First-principles data

W4Se5Te3 (P3m1) by PET-OMat-S+D3(BJ) (machine-learned potential) -> conventional cell volume (12 atoms) 258.9 Å³
Ru3Pt2Ag (Cm) by r²SCAN -> conventional cell volume 176.7 Å³, number of formula units Z 2, volume per atom 14.72 Å³
Se (P3121) by PBE+D3(BJ) -> conventional cell volume 73.28 Å³, number of atoms in the cell 3, volume per atom 24.43 Å³
Hf2PbB (P63/mmc) by r²SCAN -> conventional cell volume 153.7 Å³, number of formula units Z 2